First-principles data

Calculations on SrCF in C2/m with DFT (r2SCAN) yield a mean electron mass of 0.91 m_e.